Calculated properties

Y2Au4Zn5 (Fmmm); GGA-PBEsol; density of states within about 0.4 eV of the Fermi level 0.353 states/eV per atom
Mo₁₃Nb₃ (Amm2, #38), manganese dopant on a molybdenum site (site 6 of 7), 1 in 26; HSE; density of states within about 0.4 eV of the Fermi level 0.426 states/eV per atom
Co₂Nb₂TiW (I4mm, #107), +3% biaxial strain in the (001) plane, other dimensions held; HSE; density of states within about 0.4 eV of the Fermi level 0.732 states/eV per atom; energy relative to the unstrained cell 41.56 meV/atom; mean in-plane stress, positive in tension 14.25 GPa
CoRhScSn (Pmmm, #47); LDA; density of states within about 0.4 eV of the Fermi level 0.629 states/eV per atom; spin polarisation near the Fermi level 2.45 %; largest spin moment on one atom 0.578 μB
Al₃Co (P4₂/mnm, #136), neutral aluminum-on-cobalt antisite defect, 32-atom cell; GGA-PBEsol; density of states within about 0.4 eV of the Fermi level 0.369 states/eV per atom
Al₃CuNiPt₃ (I4mm, #107), +1% biaxial strain in the (100) plane; r²SCAN; density of states within about 0.4 eV of the Fermi level 0.426 states/eV per atom; energy relative to the unstrained cell 2.203 meV/atom; mean in-plane stress, positive in tension 2.548 GPa
GaIn₃N₂Sb₂ (Cm, #8); HSE12s; density of states within about 0.4 eV of the Fermi level 0.115 states/eV per atom
Cr₇Mo (R3̄m, #166), iron dopant on a chromium site (site 3 of 3), 1 in 28; r²SCAN (remark: doubtful: the cells may be in different spin or electronic states, so their differences needn't come from the stated change); density of states within about 0.4 eV of the Fermi level 0.262 states/eV per atom; spin polarisation near the Fermi level 5.33 %; net spin moment of the cell 1.762 μB; largest spin moment on one atom 2.599 μB
Sc3Si5 (P1), neutral H interstitial, 32-atom cell; GGA-PBEsol; density of states within about 0.4 eV of the Fermi level 0.281 states/eV per atom
NiRu₇Si₆V₂ (Fmm2, #42), -2.25% biaxial strain in the (001) plane, other dimensions held; r²SCAN; density of states within about 0.4 eV of the Fermi level 0.456 states/eV per atom; energy relative to the unstrained cell 26.83 meV/atom; mean in-plane stress, positive in tension -15.87 GPa
BiCaFe₂O₆ (R3, #146), ruthenium dopant on an iron site (site 2 of 2), 1 in 8; GGA-PBEsol; density of states within about 0.4 eV of the Fermi level 0.465 states/eV per atom; spin polarisation near the Fermi level -56.02 %; net spin moment of the cell 23.58 μB; largest spin moment on one atom 3.202 μB
NbW2S5Te (Cm), As substituting for S (site 2 of 5), 10% As; HSE06+D3(BJ); density of states within about 0.4 eV of the Fermi level 0.318 states/eV per atom
Bi2Te3-type indium(III) telluride (R3̄m, #166), phosphorus dopant on an indium site, 1 in 14; GGA-PBEsol; density of states within about 0.4 eV of the Fermi level 0.234 states/eV per atom
VSiSb (P4/nmm), neutral N interstitial, 24-atom cell; r²SCAN; density of states within about 0.4 eV of the Fermi level 0.354 states/eV per atom
CdIrSr₂ (Cm, #8); HISS; density of states within about 0.4 eV of the Fermi level 0.525 states/eV per atom
Cr₅V₃ (Im3̄m, #229); r²SCAN; density of states within about 0.4 eV of the Fermi level 0.774 states/eV per atom